Simulation summary

With RPA@r²SCAN, we obtain for Nb3Cr in P4/mmm a ΔE relative to C2/m of -17.55 meV atom⁻¹.